## LuScO2S in P4mm, on the lattice of LaScO2S
WC results
computed VBM–CBM gap: 2.90 eV

## hexagonal HfTi3Al3 in P63/m
DFT (r2SCAN) results
G-modulus: 69.1 GPa
E: 174 GPa
Poisson's ratio: 0.26
D_calc: 5.64 g/cm^3
incompressibility K: 120 GPa
AU: 0.02

## V2Co3Rh3 in R-3m, 1 + 1 superlattice
DFT (PBEsol) results
computed VBM–CBM gap: 0.00 eV

## tetragonal NaPdPS4 in I4/mcm
the Bethe-Salpeter equation for an X-ray absorption spectrum (on r2SCAN's bands) results
σ_abs at the first P K-edge XAS peak (BSE): 0.88 Mb

## Fm-3m Ir2P(110) on I-42d CuBSe2(101)
r2SCAN+rVV10 with HSE06 band edges results
remark: this method failed a lab check: a barrier's change between two metals on one substrate
φBn: 1.53 eV
φBp: 0.81 eV

## orthorhombic Ca2YTe3 in Immm
r2SCAN+rVV10 results
mean Bader basin volume V_Bader of Ca: 14.5 Å3
mean Bader basin volume V_Bader of Y: 17.5 Å3
mean Bader basin volume V_Bader of Te: 45.5 Å3

## Ag2Al3 in I4/mmm
AM05 results
computed VBM–CBM gap: 0.00 eV

## LaSc2Br3At6 in Cm
rVV10 results
lowest Γ-point phonon frequency excluding acoustic modes (imaginary reported as negative): 22.94 1/cm

## rhombohedral Ba2Ag6ZnSn in R-3m
DFT (r2SCAN) results
zz component of the Zn electric-field-gradient tensor in its principal axis system: 6.90 ×10²¹ V/m²
(Vxx − Vyy)/Vzz at the Zn site: 0.00
Zn quadrupolar coupling constant CQ (absolute value): 20.4 MHz
Zn NQR frequency ν_NQR (highest line): 6.11 MHz
zz component of the Sn electric-field-gradient tensor in its principal axis system: 1.62 ×10²¹ V/m²
(Vxx − Vyy)/Vzz at the Sn site: 0.00

## orthorhombic Y3Mg2Ag3 in Immm
DFT (r2SCAN) results
ΔHf: -0.22 eV atom⁻¹

## rhombohedral MgZnTi2O6 in R3
DFT (r2SCAN) results
remark: signs depend on the cell's orientation
r33 Pockels coefficient: -1.38 pm/V
r11 Pockels coefficient: -1.36 pm/V
r41 Pockels coefficient: -0.53 pm/V
r13 Pockels coefficient: 0.24 pm/V
r22 Pockels coefficient: 0.19 pm/V
r51 Pockels coefficient: -0.07 pm/V

## hexagonal Ti2Al in P63/mmc
DFT (r2SCAN) results
maximum ρλ over the transport axes: 15.5 ×10⁻¹⁶ Ω m²

## orthorhombic Ti3W in Cmcm
DFT (r2SCAN) results
3d orbital population per Ti atom (occupied states): 2.9
centroid of the occupied Ti 3d PDOS (EF = 0): -1.33 eV
5d orbital population per W atom (occupied states): 5.3
centroid of the occupied W 5d PDOS (EF = 0): -1.71 eV

## hexagonal Co5Ir in P-62m
DFT (r2SCAN) results
magnetisation μ0M: 1.66 T
degree of spin polarisation at the Fermi energy: -64 %

## hexagonal InGaO3 in P63/mmc, In migration by the vacancy mechanism, charge: 3, path: the easiest
r2SCAN on a learned potential's paths results
migration energy ΔEm: 2.39 eV

## tetragonal FrKPo4 in P4/mmm
r2SCAN+rVV10 results
spectral extent of optical hyperbolicity: 3.68 eV
interband ε2 averaged over 800–2500 nm: 0.44